DFT results

| Crystal | Symmetry | Functional | V_zz(Zn) [×10²¹ V/m²] | Zn-site field-gradient asymmetry parameter | Size of the Zn NMR quadrupolar coupling C_Q [MHz] | Highest Zn NQR frequency [MHz] | V_zz(In) [×10²¹ V/m²] | In-site field-gradient asymmetry parameter |
|---|---|---|---|---|---|---|---|---|
| Y2Zn6In | P-3m1 | DFT-r2SCAN | 2.54 | 0.64 | 7.51 | 2.11 | 4.08 | 0.00 |